{"compound": "YPt2Cu", "space_group": "P4/mmm", "method": "DFT-r2SCAN", "average Bader volume per Y atom [Å³]": 12.5, "average Bader volume per Pt atom [Å³]": 20.7, "average Bader volume per Cu atom [Å³]": 12.9}
{"compound": "ordered Cd0.25Zn0.75Se", "space_group": "P-43m, No. 215", "method": "r2SCAN+rVV10", "formation energy [eV atom⁻¹]": -0.8}
{"compound": "Ag2Sn2Te3", "space_group": "P21/c", "method": "HSE06 with spin-orbit coupling", "calculated band gap [eV]": 0.0}
{"compound": "Ti3GeO8", "space_group": "C222, No. 21", "method": "DFT-r2SCAN", "Ti-projected mean phonon frequency [cm-1]": 316, "Ge-projected mean phonon frequency [cm-1]": 264, "O-projected mean phonon frequency [cm-1]": 456}
{"compound": "Li3LaP2 (lithium lanthanum phosphide)", "space_group": "P-3m1, No. 164", "method": "r2SCAN shifted to the HSE06 gap", "calculated absorption edge offset above Eg [eV]": 0.44, "photon energy hν at the 10 per micron onset of direct absorption [eV]": 1.71, "direct contribution to the absorption coefficient at 589 nm [per μm]": 19, "ideal solar conversion efficiency of a 0.5 micron thick PV cell without phonon-assisted absorption [%]": 19.9}
{"compound": "TlDy3Te2 (thallium dysprosium telluride)", "space_group": "C2/m, No. 12", "method": "DFT-r2SCAN", "formation energy [eV atom⁻¹]": -1.2}
{"compound": "OsC4O4Cl2", "space_group": "C2/c, No. 15", "method": "r2SCAN+rVV10 shifted to the HSE06 gap", "real part of the refractive index for E ∥ b at 589 nm": 1.90, "refractive index (589 nm, nearly ⊥ ab plane)": 1.91, "refractive index at 589 nm in a direction 8° from the a axis": 1.95}
{"compound": "Bi3O2S3", "space_group": "I4/mmm, No. 139", "system": "electrons as charge carriers", "method": "HSE06 + SOC", "thermoelectric power at 600 K and a carrier density of 1e+18 cm⁻³ [μV/K]": -272, "thermoelectric power at 600 K and a carrier density of 1e+19 cm⁻³ [μV/K]": -280, "thermoelectric power at 600 K and a carrier density of 1e+20 cm⁻³ [μV/K]": -110}
{"compound": "Mg6CrS8", "space_group": "Fm-3m", "method": "DFT-r2SCAN", "interband part of Im ε(ω) at a photon energy of 3 eV": 0.88, "interband part of Im ε(ω) at a photon energy of 5 eV": 3.7}
{"compound": "SnAt2", "system": "2D sheet, two monolayers stacked with a 180° twist, astatine above astatine", "method": "sX-LDA", "calculated band gap [eV]": 1.9}
{"compound": "Sr4Se3S", "space_group": "R-3m", "system": "N on S's site, in the growth that favours it most", "method": "r2SCAN+rVV10 with HSE06 band edges", "defect formation energy with EF halfway between the VBM and CBM [eV]": 1.37}
{"compound": "BaLa4Si3O13", "space_group": "P63", "method": "DFT-r2SCAN", "density of states effective mass for electrons [m₀]": 24, "effective density of states in the conduction band at 300 K [cm⁻³]": 3e+21, "energy of the next conduction band above the lowest one [eV]": 0.00, "hole effective mass [m₀]": 2.9, "hole DOS effective mass [m₀]": 4.0, "valence band effective density of states Nv at 300 K [cm⁻³]": 2e+20}
{"compound": "Mg(NO3)2", "space_group": "P-3m1, No. 164", "method": "r2SCAN+rVV10", "abs(CQ) for N [MHz]": 0.274, "highest NQR transition frequency for N [MHz]": 0.205, "EFG Vzz (O) [×10²¹ V/m²]": 22.1, "quadrupole asymmetry parameter for oxygen": 0.90, "abs(CQ) for O [MHz]": 13.7, "highest NQR transition frequency for O [MHz]": 3.68}
{"compound": "Zr-Ti-Sn compound ZrTi5Sn3", "space_group": "P63/mcm, No. 193", "method": "DFT-r2SCAN", "n(Sn 5p) per atom summed over filled states": 3.2, "band center ε_5p − EF of occupied Sn states [eV]": -3.11}
{"compound": "BiCuOSe", "space_group": "P4/nmm, No. 129", "system": "nitrogen at the oxygen position", "method": "r2SCAN with HSE06 band edges", "(0/-) CTL above the VBM [eV]": 0.00, "(0/-) CTL below the CBM [eV]": 1.13}
{"compound": "MoS3 (molybdenum sulfide)", "space_group": "Imma, No. 74", "method": "DFT-PBEsol", "volume per atom [Å3/atom]": 19}
{"compound": "B1 ThC(100)", "system": "ThC-terminated, with ThC beneath", "method": "DFT-r2SCAN", "isotropic surface stress f (tensile positive) [N/m]": 3.1}
{"compound": "Au2HgGeS2Te2", "space_group": "Fmm2, No. 42", "method": "DFT-r2SCAN", "remark": "without LO-TO splitting", "highest phonon wavenumber at q = 0 (without LO–TO splitting) [cm-1]": 323}
{"compound": "Cr-Pt-Cu compound CrPt8Cu2", "space_group": "C2/m, No. 12", "method": "DFT-r2SCAN", "worst-axis ρ0λ [×10⁻¹⁶ Ω m²]": 20.6}
{"compound": "Sc3SbTe3", "space_group": "I4132", "method": "r2SCAN+rVV10", "EFG Vzz (Sc) [×10²¹ V/m²]": -1.27, "quadrupole asymmetry parameter for scandium": 0.26, "abs(CQ) for Sc [MHz]": 6.78, "highest NQR transition frequency for Sc [MHz]": 1.44, "EFG Vzz (Sb) [×10²¹ V/m²]": 0.27, "quadrupole asymmetry parameter for antimony": 0.00}
{"compound": "BaPo(BO3)2", "space_group": "R-3, No. 148", "method": "DFT-HSE06", "calculated band gap [eV]": 4.7}
{"compound": "Y-Zr compound Y3Zr", "space_group": "P-6m2, No. 187", "method": "DFT-r2SCAN", "bulk modulus [GPa]": 50}
{"compound": "Sc-Ru-Pt compound Sc4Ru3Pt", "space_group": "R-3m, No. 166", "method": "DFT-r2SCAN", "L* (CIELAB colour)": 73, "CIELAB a*": -2, "b* coordinate in CIELAB colour space": 8, "C*": 8}
{"compound": "Cu-Au-Al compound Cu4Au4Al3", "space_group": "I4/mmm, No. 139", "method": "DFT-r2SCAN", "absorption cross section per unit volume of a small sphere in water from 400 to 700 nm [μm²/μm³]": 19, "absorption cross section per unit volume of a small sphere in water from 700 to 1350 nm [μm²/μm³]": 2.7}
{"compound": "LiInMo3O8 (lithium indium molybdenum oxide)", "space_group": "P3m1, No. 156", "system": "lithium-site vacancy, in the growth regime where the defect forms most readily", "method": "r2SCAN with HSE06 band edges", "remark": "further charges may be stable", "formation energy (charge 0, Fermi level at VBM) [eV]": 0.86, "formation energy (charge -1, Fermi level at VBM) [eV]": 1.65}
{"compound": "Ca3PbSn2O9 (calcium lead tin oxide)", "space_group": "P-3m1, No. 164", "method": "MACE-MPA-0 (machine-learned potential)", "lowest ω_opt(Γ) (< 0 if imaginary) [cm-1]": -221.7}
{"compound": "HfTaIr6", "space_group": "Fm-3m", "method": "DFT-PBEsol", "formation energy [eV atom⁻¹]": -0.8}
{"compound": "Fe-Ir-Ga compound FeIr6Ga5", "space_group": "C2/m, No. 12", "method": "optB88-vdW", "density of states within about 0.4 eV of the Fermi energy [states/eV per atom]": 0.610, "spin polarisation near the Fermi level [%]": -41.98, "maximum local spin moment [Bohr magnetons]": 3.146}
{"compound": "Ca2HfO4", "space_group": "Pbca", "method": "DFT-HSE06", "calculated band gap [eV]": 6.1}
{"compound": "AgAlSnSe4", "space_group": "I-4", "system": "electrons", "method": "r2SCAN + SOC", "thermoelectric power at 900 K and a carrier density of 1e+18 cm⁻³ [μV/K]": -486, "thermoelectric power at 900 K and a carrier density of 1e+19 cm⁻³ [μV/K]": -296, "thermoelectric power at 900 K and a carrier density of 1e+20 cm⁻³ [μV/K]": -160, "thermoelectric power at 900 K and a carrier density of 1e+21 cm⁻³ [μV/K]": -88}
{"compound": "V9O22 (vanadium oxide)", "space_group": "P21, No. 4", "method": "DFT-HSE06", "calculated minimum vertical gap between the valence and conduction bands [eV]": 1.96}
{"compound": "Ba3ScTe5 (barium scandium telluride)", "space_group": "P63/mcm, No. 193", "system": "positive charge carriers (holes)", "method": "HSE06 + SOC", "thermoelectric power at 900 K and a carrier density of 1e+18 cm⁻³ [μV/K]": 3, "thermoelectric power at 900 K and a carrier density of 1e+19 cm⁻³ [μV/K]": 2, "thermoelectric power at 900 K and a carrier density of 1e+20 cm⁻³ [μV/K]": 1, "thermoelectric power at 900 K and a carrier density of 1e+21 cm⁻³ [μV/K]": -1}